Calculated properties

Within PW91, CsRb (space group P4/mmm) is found to have a unit cell volume of 204.6 Å³, a number of formula units Z of 1 and a volume per atom of 102.3 Å³.

Na2PdH6 (space group Fm-3m) was studied in PET-OMAD-S (machine-learned potential), where its unit cell volume equals 382.6 Å³ and its number of atoms in the cell equals 36.

L12 MnZn3 (space group Pm-3m) was studied in r2SCAN meta-GGA, where its unit cell volume (4 atoms) equals 55.28 Å³.

Within DFT-LDA, Y₄ZrCu (space group P4/mmm, #123) is found to have a unit cell volume (6 atoms) of 148.5 Å³.

Zr₂SiAsS₂ (space group P4̄m2, #115) was studied in r2SCAN meta-GGA, where its unit cell volume (6 atoms) equals 105.8 Å³.

Ti₄NbN₂ (space group R3̄m, #166) was studied in r2SCAN meta-GGA, where its unit cell volume (hexagonal axes) equals 278.7 Å³ and its number of atoms in the cell equals 21.

Within r2SCAN meta-GGA, RhTaO₄ (space group I4₁md, #109) is found to have a unit cell volume of 270.4 Å³ and a number of atoms in the cell of 24.

Al₂PBi (space group P3m1, #156) was studied in PET-OMat-S (machine-learned potential), where its unit cell volume (Z = 3) equals 319.1 Å³.

FeSeS (space group P2/m) was studied in mBEEF, where its unit cell volume (Z = 2) equals 89.70 Å³.

SrAu₂O₄ (space group I4₁/a, #88) was studied in GGA-PBE, where its unit cell volume (Z = 4) equals 407.7 Å³.

Within r2SCAN+rVV10, (NH₄)₂S₄ (space group C2, #5) is found to have a unit cell volume of 363.2 Å³ and a number of atoms in the cell of 28.

Within MS-PBEl, HgSnSe (space group P3m1, #156) is found to have a unit cell volume of 88.60 Å³, a number of atoms in the cell of 3 and a volume per atom of 29.53 Å³.